Computed values

At the PBEsol level, a tetragonal Mg<sub>5</sub>Rh<sub>4</sub>Pd(110) slab [P4/mmm, No. 123] (8.8 Å thin film) (remark: doubtful) shows an electronic DOS in a window of about ±0.2 eV centered on the Fermi energy of 0.735 states/eV per atom.

At the r²SCAN level, CsAgSnCl6 [P312] (+4.5% shear strain between [11-20] and [1-100]) shows a mean NN distance of 2.597 Å, a minimum first-shell distance around Ag of 2.722 Å and a maximum first-shell bond length around silver of 2.790 Å.

At the r²SCAN level, trigonal HfZr<sub>3</sub>As<sub>4</sub> [P3m1, No. 156] shows a Hf 5d partial density of states at the Fermi level per eV per Hf atom of 0.49, a Zr 4d partial density of states at the Fermi level per eV per Zr atom of 0.60, an As 4s partial density of states at the Fermi level per eV per As atom of 0.003 and an As 4p partial density of states at the Fermi level per eV per As atom of 0.047.

According to r²SCAN, AlGa2B2P5 [R3m] (at 1.5 GPa) has a calculated minimum direct band gap of 1.435 eV.

According to r²SCAN, the (221) surface of ScRh3 [Pm-3m] has a surface energy σ of 2.19 J/m2.

According to r²SCAN, a Ruddlesden–Popper Na<sub>2</sub>Gd<sub>2</sub>Ti<sub>3</sub>O<sub>10</sub>(001) slab (top layer Na, then O) has an average surface stress (f<sub>xx</sub> + f<sub>yy</sub>)/2 (positive in tension) of 0.6 N/m.

At the r²SCAN level, La3RhAl [C2/m] shows a hyperbolic window width of 0.00 eV and a mean imaginary dielectric constant ε₂ due to interband transitions at wavelengths of 800 to 2500 nm of 41.

According to r²SCAN, Lu3C2Sb [P63/mmc] has a calculated VBM–CBM gap of 0.00 eV.